r2SCAN+rVV10 run on orthorhombic BeClH in Cmc2₁, #36 finished: unit cell volume = 170.2 Å³, number of atoms in the cell = 12
DFT (LDA) run on In4PBi3 in Amm2 finished: unit cell volume = 420.4 Å³, number of atoms in the cell = 16
rVV10 run on MnSnSe4 in P-1 (remark: doubtful: it relaxed to a cell whose proportions differ from the given one's by over 8%) finished: unit cell volume (6 atoms) = 143.8 Å³
DFT (r2SCAN) run on cubic BiCs₂F₆Rb in Fm3̄m, #225 finished: unit cell volume = 943.9 Å³, number of atoms in the cell = 40